DFT results

Q: What does PET-OMat-S (machine-learned potential) give for orthorhombic Cd$_2$STe in Pmc2$_1$?
A: The unit-cell volume is 247.5 Å³ and the number of formula units Z is 2.

Task: estimate the DFT (PBEsol) result for monoclinic Sn$_2$InTe$_4$ in P2/m.
Answer: unit-cell volume (Z = 1) 222.4 Å³ and volume per atom 31.77 Å³

Task: estimate the r2SCAN meta-GGA result for rhombohedral K$_2$Ba$_2$Pt in R$\bar{3}$m.
Answer: unit-cell volume (hexagonal axes, 15 atoms) 855.9 Å³

Task: estimate the HSE06 hybrid DFT result for monoclinic Rb$_2$PbCd$_2$Te$_4$ in C2/m.
Answer: unit-cell volume (Z = 2) 679.3 Å³

Task: estimate the vdW-DF-cx result for rhombohedral Na$_3$Li(SO$_4$)$_2$·6H$_2$O in R3c.
Answer: unit-cell volume (hexagonal axes) 1885 Å³ and number of formula units Z 6

Task: estimate the WC result for infinite-layer CaCuO$_2$.
Answer: unit-cell volume 46.29 Å³ and number of atoms in the cell 4

Q: What does DFT (PBEsol) give for tetragonal IrCuZnGa in I$\bar{4}$m2?
A: The unit-cell volume (8 atoms) is 105.2 Å³ and the volume per atom is 13.14 Å³.

Q: What does r2SCAN meta-GGA give for orthorhombic CuAsSe in Pnma?
A: The unit-cell volume (12 atoms) is 257.2 Å³ and the volume per atom is 21.43 Å³.

Q: What does LAK give for tetragonal Rh$_2$TiSn in I4/mmm?
A: The unit-cell volume is 129.8 Å³ and the number of atoms in the cell is 8.

Task: estimate the DFT (PBEsol) result for tetragonal Si$_8$Ge$_3$C$_5$ in I$\bar{4}$m2.
Answer: unit-cell volume (Z = 2) 437.9 Å³

Q: What does DFT (PBEsol) give for InGa3AsSb3 in P3m1?
A: The unit-cell volume (8 atoms) is 228.1 Å³ and the volume per atom is 28.51 Å³.

Task: estimate the DFT (PBEsol) result for tetragonal TiMo$_5$Sb$_2$ in P$\bar{4}$m2.
Answer: unit-cell volume 129.4 Å³ and number of atoms in the cell 8